Computed values

According to r2SCAN+U, Ba₂CrNbO₆ in P6₃/mmc has an electron mass (in the ab plane) of 1.0 m_e.
At the r2SCAN level, CsNp(AsO₄)₂ in P-3 shows an electron mass (in the ab plane) of 4.3 m_e.
At the r2SCAN level, La₂CuRhO₆ in R-3 shows an electron mass (in the ab plane) of 4.2 m_e and an electron mass (along c) of 4.9 m_e.
According to r2SCAN, Ag₂Mg(SeO₃)₂ in C2/m has an electron mass (at 21° from [101]) of 0.50 m_e, an electron mass (at 6° from [10−1]) of 2.0 m_e and an electron mass (along b) of 2.9 m_e.
According to r2SCAN+U+rVV10, RbZnCrCl₆ in P312 has an electron mass (in the ab plane) of 14 m_e and an electron mass (along c) of 14 m_e.
At the r2SCAN+U level, Na₂MnGa₂O₆ in C2/m shows an electron mass (along b) of 3.1 m_e and an electron mass (at 15° from the normal to the ab plane) of 35 m_e.
At the r2SCAN level, K₂Li₂PdO₄ in C2/m shows an electron mass (along c) of 1.9 m_e and an electron mass (along b) of 4.8 m_e.
According to r2SCAN, Zr₂Ru₃Sb₂ in R3m has an electron mass (in the ab plane) of 3.4 m_e and an electron mass (along c) of 2.2 m_e.
At the r2SCAN+rVV10 level, K2SrNpSe4 in P2/m shows an electron mass (along b) of 3.1 m_e and an electron mass (at 9° from a) of 45 m_e.
At the r2SCAN+rVV10 level, Rb₃InI₄ in Cmmm shows an electron mass (along c) of 0.33 m_e, an electron mass (along a) of 0.74 m_e and an electron mass (along b) of 1.8 m_e.
According to r2SCAN+rVV10, C₁₂H₁₂CdN₁₂ in P-1 has an electron mass (at 6° from a) of 2.3 m_e, an electron mass (at 6° from c) of 3.7 m_e and an electron mass (at 7° from the normal to the ac plane) of 13 m_e.
At the r2SCAN level, GaAs3O9 in Cc shows an electron mass (along b) of 0.47 m_e, an electron mass (at 12° from a) of 0.49 m_e and an electron mass (at 12° from the normal to the ab plane) of 0.52 m_e.
According to r2SCAN+U, Li₂MnP₄O₁₂ in Pnma has an electron mass (along b) of 0.53 m_e, an electron mass (along c) of 0.58 m_e and an electron mass (along a) of 0.64 m_e.
At the r2SCAN+U level, SrNi2(PO4)2·2H2O in C2/m shows an electron mass (along b) of 14 m_e and an electron mass (at 10° from [101]) of 37 m_e.
At the r2SCAN+rVV10 level, C₁₃H₁₄CuN₂O₆ in P-1 shows an electron mass (at 4° from [10−1]) of 8.5 m_e and an electron mass (at 15° from b) of 45 m_e.
At the r2SCAN+U level, LaCrGeO5 in Pbam shows an electron mass (along b) of 0.68 m_e, an electron mass (along a) of 1.3 m_e and an electron mass (along c) of 3.7 m_e.
At the r2SCAN level, K₂Na(NH₂)₃ in P4₂/m shows an electron mass (in the ab plane) of 0.49 m_e and an electron mass (along c) of 0.50 m_e.
According to r2SCAN+rVV10, C₁₀H₁₂INO₆S in P1 has an electron mass (at 11° from the normal to the bc plane) of 2.3 m_e and an electron mass (at 7° from b) of 11 m_e.
According to r2SCAN+rVV10, PaBrCl3 in C2/m has an electron mass (along c) of 11 m_e, an electron mass (along b) of 11 m_e and an electron mass (normal to the bc plane) of 32 m_e.
According to r2SCAN+rVV10, CsSeO₂F in P2₁/m has an electron mass (along a) of 0.50 m_e and an electron mass (along b) of 4.5 m_e.
At the r2SCAN+rVV10 level, KSb₂Cl₇ in P-1 shows an electron mass (at 28° from [1−1−1]) of 1.1 m_e, an electron mass (at 10° from [110]) of 1.6 m_e and an electron mass (at 9° from [1−11]) of 4.0 m_e.
At the r2SCAN level, cesium trifluorostannate in Pnma shows an electron mass (along b) of 0.91 m_e, an electron mass (along a) of 1.4 m_e and an electron mass (along c) of 4.8 m_e.
According to r2SCAN+U, CrVW₂O₈ in Cmmm has an electron mass (along a) of 1.1 m_e, an electron mass (along b) of 1.2 m_e and an electron mass (along c) of 2.4 m_e.
At the r2SCAN+U level, chromium(III) metaphosphate in P-6c2 shows an electron mass (along c) of 14 m_e.
At the r2SCAN level, Ag₂Nb₄O₁₁ in R3c shows an electron mass (in the ab plane) of 2.8 m_e and an electron mass (along c) of 1.2 m_e.
At the r2SCAN level, BiGa2Al(BO3)4 in C2 shows an electron mass (at 18° from c) of 0.92 m_e, an electron mass (along b) of 1.1 m_e and an electron mass (at 18° from the normal to the bc plane) of 1.3 m_e.
According to r2SCAN, BaPuO₄(OH)·H₂O in P-1 has an electron mass (at 13° from b) of 9.8 m_e and an electron mass (at 14° from the normal to the ab plane) of 32 m_e.
According to r2SCAN+rVV10, Ba2HgTe2F2 in P-4m2 has an electron mass (in the ab plane) of 0.25 m_e and an electron mass (along c) of 0.62 m_e.
According to r2SCAN, SrZrO3 in R-3 has an electron mass (in the ab plane) of 2.0 m_e and an electron mass (along c) of 2.0 m_e.
According to r2SCAN, NaLi₃Pb₂O₆ in C2/m has an electron mass (at 7° from the normal to the bc plane) of 0.37 m_e, an electron mass (along b) of 0.38 m_e and an electron mass (at 7° from c) of 0.43 m_e.
At the r2SCAN+U level, Zr₉VO₂₀ in P1 shows an electron mass (at 5° from c) of 15 m_e and an electron mass (at 12° from the normal to the ac plane) of 19 m_e.
At the r2SCAN+rVV10 level, TlErMgBr₆ in P-31c shows an electron mass (in the ab plane) of 0.74 m_e and an electron mass (along c) of 1.6 m_e.